Simulation summary

We ran HSE06 on Pb2HgS2Cl2 (C2/m) (+3% biaxial strain in the (001) plane) and found that its first-shell Cl bond distance (max.) is 3.911 Å and its ε⊥ (normal to the (001) plane) is 1.081 %.